formula  space group  functional  result
monoclinic KGdP2O7·2H2O  P2_1/c, no. 14  DFT-r2SCAN  electric field gradient V_zz at K -2.76 ×10²¹ V/m²; K quadrupolar asymmetry parameter η_Q 0.29; size of the K NMR quadrupolar coupling C_Q 4.03 MHz; highest nuclear quadrupole resonance frequency of potassium 2.04 MHz; electric field gradient V_zz at Gd 7.43 ×10²¹ V/m²; Gd quadrupolar asymmetry parameter η_Q 0.32
monoclinic TlSeO3  P2_1/c, no. 14  DFT-r2SCAN  electric field gradient V_zz at Se -34.9 ×10²¹ V/m²; Se quadrupolar asymmetry parameter η_Q 0.05
orthorhombic Ca4Ag3In  Pmm2, no. 25  DFT-r2SCAN  electric field gradient V_zz at In 10.9 ×10²¹ V/m²; In quadrupolar asymmetry parameter η_Q 0.03; size of the In NMR quadrupolar coupling C_Q 204 MHz; highest nuclear quadrupole resonance frequency of indium 33.9 MHz
Hf6MnRu5  Immm  DFT-r2SCAN  electric field gradient V_zz at Mn -0.76 ×10²¹ V/m²; Mn quadrupolar asymmetry parameter η_Q 0.47; size of the Mn NMR quadrupolar coupling C_Q 6.05 MHz; highest nuclear quadrupole resonance frequency of manganese 1.75 MHz
arsenolite (As4O6)  Fd-3m  r²SCAN+rVV10  electric field gradient V_zz at As -28.9 ×10²¹ V/m²; As quadrupolar asymmetry parameter η_Q 0.00; size of the As NMR quadrupolar coupling C_Q 217 MHz; highest nuclear quadrupole resonance frequency of arsenic 109 MHz; electric field gradient V_zz at O 12.3 ×10²¹ V/m²; O quadrupolar asymmetry parameter η_Q 0.72
rhombohedral Sc2Pt6B  R-3m, no. 166  DFT-r2SCAN  electric field gradient V_zz at Sc 0.60 ×10²¹ V/m²; Sc quadrupolar asymmetry parameter η_Q 0.00; size of the Sc NMR quadrupolar coupling C_Q 3.18 MHz; highest nuclear quadrupole resonance frequency of scandium 0.682 MHz; electric field gradient V_zz at B -0.27 ×10²¹ V/m²; B quadrupolar asymmetry parameter η_Q 0.00
orthorhombic niobium dioxide (NbO2)  Pbca, no. 61  DFT-r2SCAN  electric field gradient V_zz at Nb -6.63 ×10²¹ V/m²; Nb quadrupolar asymmetry parameter η_Q 0.34; size of the Nb NMR quadrupolar coupling C_Q 51.3 MHz; highest nuclear quadrupole resonance frequency of niobium 8.47 MHz
orthorhombic C8H16CuIN2  C222_1, no. 20  r²SCAN+rVV10  electric field gradient V_zz at N -7.36 ×10²¹ V/m²; N quadrupolar asymmetry parameter η_Q 0.24; size of the N NMR quadrupolar coupling C_Q 3.64 MHz; highest nuclear quadrupole resonance frequency of nitrogen 2.94 MHz; electric field gradient V_zz at Cu 12.1 ×10²¹ V/m²; Cu quadrupolar asymmetry parameter η_Q 0.08
monoclinic Ca8Pt2Ge  Cm, no. 8  DFT-r2SCAN  electric field gradient V_zz at Ge 9.36 ×10²¹ V/m²; Ge quadrupolar asymmetry parameter η_Q 0.40; size of the Ge NMR quadrupolar coupling C_Q 44.3 MHz; highest nuclear quadrupole resonance frequency of germanium 7.29 MHz
tetragonal RaMgSi  P4/nmm, no. 129  DFT-r2SCAN  electric field gradient V_zz at Ra 9.52 ×10²¹ V/m²; Ra quadrupolar asymmetry parameter η_Q 0.00; electric field gradient V_zz at Mg 0.04 ×10²¹ V/m²; Mg quadrupolar asymmetry parameter η_Q 0.00; size of the Mg NMR quadrupolar coupling C_Q 0.194 MHz; highest nuclear quadrupole resonance frequency of magnesium 0.058 MHz
K2CaP2O7  P21/c  DFT-r2SCAN  electric field gradient V_zz at Ca 0.49 ×10²¹ V/m²; Ca quadrupolar asymmetry parameter η_Q 0.97; size of the Ca NMR quadrupolar coupling C_Q 0.481 MHz; highest nuclear quadrupole resonance frequency of calcium 0.093 MHz
rhombohedral BaZnF6  R-3m, no. 166  DFT-r2SCAN  electric field gradient V_zz at Ba -1.82 ×10²¹ V/m²; Ba quadrupolar asymmetry parameter η_Q 0.00; size of the Ba NMR quadrupolar coupling C_Q 10.4 MHz; highest nuclear quadrupole resonance frequency of barium 5.20 MHz; electric field gradient V_zz at Zn -0.47 ×10²¹ V/m²; Zn quadrupolar asymmetry parameter η_Q 0.00